{"compound": "tetragonal iron arsenide", "space_group": "I41md, No. 109", "method": "MS1", "unit cell volume (8 atoms) [Å³]": 110.7, "volume per atom [Å³]": 13.83}
{"compound": "metacinnabar (mercuric sulfide)", "method": "DFT (LDA)", "volume of the unit cell [Å³]": 198.8, "number of atoms in the cell": 8}
{"compound": "orthorhombic zirconium titanate", "space_group": "Pmmm, No. 47", "method": "DFT-r2SCAN", "cell volume V (12 atoms) [Å³]": 140.7}
{"compound": "tetragonal Cs2RbTlCl4", "space_group": "I4/mmm, No. 139", "method": "DFT-PBEsol", "conventional cell volume [Å³]": 597.3, "number of atoms in the cell": 16}
{"compound": "hexagonal WVSb2", "space_group": "P-6m2, No. 187", "method": "MACE-MPA-0 (machine-learned potential)", "remark": "doubtful: it relaxed to a cell whose proportions differ from the given one's by over 8%", "unit cell volume [Å³]": 77.30, "number of atoms in the cell": 4}
{"compound": "InAl3AsBi3", "space_group": "Amm2", "method": "r2SCAN+D3(BJ)", "conventional cell volume [Å³]": 491.1, "number of atoms in the cell": 16}
{"compound": "marcasite-type ruthenium diarsenide", "method": "PW91", "volume of the unit cell (Z = 2) [Å³]": 103.2}
{"compound": "orthorhombic Ge2Sn2S3Te", "space_group": "Amm2, No. 38", "method": "r2SCAN+rVV10", "cell volume [Å³]": 386.0, "number of formula units Z": 2, "volume per atom [Å³]": 24.12}